First-principles data

At the DFT (PBEsol) level, Fe4 Ga1 Ge1 Mn2 in Amm2 (remark: another spin order may be lower) shows a total magnetic moment per formula unit of 9.96 μB.
At the DFT (PBE) level, LiB6S3 in R-3 shows a magnetic moment of 0.00 μB/formula unit.
According to DFT (r2SCAN), Ba2 Cr1 Np1 O6 in P4/mmm has a net magnetic moment of 0.00 μB/formula unit.
At the DFT (r2SCAN) level, Ba3AgTa2O9 in C2/m shows a total magnetic moment per formula unit of 0.00 μB.
At the hybrid DFT (HSE06) level, Cr1 Ge1 O3 in R-3 shows a M_tot of 0.00 μB per formula unit.
At the DFT (r2SCAN) level, Co1 Ge2 Ni2 in Pbcm shows a magnetic moment per formula unit of 0.00 μB.
According to r2SCAN+rVV10, Sn3(PO4)Br3 in R3 has a total spin moment of 0.00 μB/formula unit.
At the DFT (PBE) level, Ag1 Mn1 P1 in P-62m (remark: another spin order may be lower) shows a magnetic moment per formula unit of 3.79 μB.
At the r2SCAN+rVV10 level, Ca2InCl5 in P21/c shows a total spin moment of 0.00 μB per formula unit.
According to DFT (r2SCAN), Hf10FeSnSb4 in I422 has a net magnetic moment of 0.00 μB/formula unit.
At the DFT (r2SCAN) level, Fe1 Mn2 Pt9 in P4/mmm shows a magnetic moment per formula unit of 14.20 μB.
According to r2SCAN+U, Fe1 Ir1 O4 in Cmmm has a total spin moment of 0.00 μB per formula unit.
According to DFT (PBE), Cr1 F6 Ni1 Rb1 in F-43m has a total spin moment of 5.00 μB/formula unit.
According to DFT (PBEsol), Fe2 Ni6 Pt1 in C2/m has a net magnetic moment of 9.58 μB per formula unit.
At the DFT (r2SCAN) level, Mg2ZnAs2 in P3m1 shows a M_tot of 0.00 μB per formula unit.
According to DFT (r2SCAN), Ca1 Nd2 Os3 Si9 in I4mm (remark: 4f moments left out) has a M_tot per f.u. of 0.00 Bohr magnetons.
According to DFT (r2SCAN), As4 Ru7 Sc4 Si2 in I4/mmm has a M_tot of 0.00 μB per formula unit.
At the hybrid DFT (HSE06) level, Cs2LiMoF6 in Fm-3m (remark: other calculations of this phase find no net moment) shows a net moment per formula unit of 3.0 μB.
At the SCAN+rVV10 level, HoAl2 in Fd-3m (remark: not the ground state; doubtful: the cells may differ in a second way, such as a distortion that only some of them made, so their differences needn't come from the stated change) shows a total magnetic moment of 3.98 μB/formula unit.
According to r2SCAN+rVV10, GeMo2O7 in P21/c has a total spin moment of 0.00 μB/formula unit.
According to DFT (PBE), Fe1 Sb4 Zn1 in P21/c has a magnetic moment per formula unit of 0.00 μB.
At the r2SCAN+rVV10 level, haydeeite (Cu3Mg(OH)6Cl2) (remark: the magnetic order is undecided) shows a magnetic moment of 3.00 μB per formula unit.
According to DFT (r2SCAN), Sc4Sb3Se in R-3m has a total spin moment per formula unit of 0.00 μB.
At the DFT (r2SCAN) level, kagome FeSn shows a total spin moment per formula unit of 2.39 μB.
According to DFT (r2SCAN), CaY3 in Pm-3m has a M_tot of 0.00 μB per formula unit.
According to r2SCAN+rVV10, Gd(C6H4O3N)(SO4)·2H2O in P-1 (remark: the magnetic order is undecided) has a magnetic moment of 7.00 μB/formula unit.
According to r2SCAN+rVV10, I1 In1 O6 Zn1 in P312 has a magnetic moment of 0.00 μB per formula unit.
At the HSE06+D3 level, Bi3 Cl3 O4 Sr1 in I4mm shows a total magnetic moment of 0.00 μB per formula unit.
At the DFT (r2SCAN) level, Fe1 Hf2 Nb1 in P4/nmm shows a total spin moment of 0.00 μB/formula unit.
According to r2SCAN+rVV10, Br2 Cl1 Rh1 in Fddd has a total magnetic moment of 0.00 μB/formula unit.
According to DFT (PBE), CrAu3 in Pm-3m has a M_tot of 4.51 μB per formula unit.
At the DFT (r2SCAN) level, Ag1 Cu4 Ni3 in P2/m (remark: another spin order may be lower) shows a magnetic moment of 0.72 μB/formula unit.